Simulation summary

Within r2SCAN meta-GGA, VMo3H4 in P63/mmc is found to have a cell volume V (Z = 2) of 135.8 Å³.
Cd$_{3}$MgS$_{2}$Te$_{2}$ in R3m was studied in r2SCAN meta-GGA, where its cell volume (hexagonal axes) equals 709.8 Å³ and its number of formula units Z equals 3.
MgAl3 in Fmmm was studied in r2SCAN meta-GGA, where its unit cell volume equals 277.4 Å³ and its number of formula units Z equals 4.
Within HSE06+D3, carbon disulphide in Pnma is found to have a unit cell volume of 357.9 Å³, a number of atoms in the cell of 12 and a volume per atom of 29.82 Å³.
Within BEEF-vdW, Hf$_{2}$PSe$_{2}$ in R-3m is found to have a unit cell volume (hexagonal axes, Z = 3) of 348.6 Å³.
KBaMo$_{6}$Se$_{6}$ in P-6 was studied in optPBE-vdW, where its volume of the unit cell (14 atoms) equals 324.7 Å³.
Al$_{3}$BP$_{4}$ in P-43m was studied in SevenNet-l3i5 (machine-learned potential), where its volume of the unit cell (Z = 1) equals 141.9 Å³.
Pt$_{2}$Al$_{2}$Si in P-3m1 was studied in r2SCAN meta-GGA, where its unit cell volume (5 atoms) equals 78.55 Å³.